First-principles data

orthorhombic BiAl2SbO8 (#65) by DFT-r2SCAN -> phonon cut-off frequency ν_max 793 cm^-1, ωLO,max at Γ 781 cm^-1, mean vibrational frequency 420 cm^-1, Debye temperature from the mean lattice vibrational frequency 806 K, largest frequency gap in the phonon band structure 0 cm^-1, vibrational energy at 0 K 78.2 meV/atom
orthorhombic Ba3HfF10 (#63), Sm_Ba, site 4c at 0 0.11 0.25 by DFT-HSE06 (remark: 4f levels left out) -> donor level (+1/0) above Ev 8.06 eV, donor level (+1/0) below Ec 0.90 eV
BiTa3(PO4)6 (R3) by DFT-r2SCAN -> largest longitudinal component of the piezoelectric stress tensor in any direction 0.19 C/m2, longitudinal piezoelectric d constant maximised over direction 1.8 pC/N, maximum shear piezoelectric coefficient d 3.7 pC/N, abs(dh) 2.3 pC/N, effective g33 along the optimum direction 19.5 mV m/N, maximum thickness-mode electromechanical coupling coefficient k_t² 0.3 %
Rb2AgCl2F2 (I4/mmm) by DFT-r2SCAN -> ωp 1.61 eV, rms Fermi velocity ⟨v_F²⟩^(1/2) 4.53 ×10⁵ m/s, resistivity–mean free path product (ρλ) 88.6 ×10⁻¹⁶ Ω m², ωp,min 0.28 eV, max. plasma freq. 1.96 eV, electrical resistivity times electron mean free path (ρ·λ) for transport along the best axis 59.8 ×10⁻¹⁶ Ω m²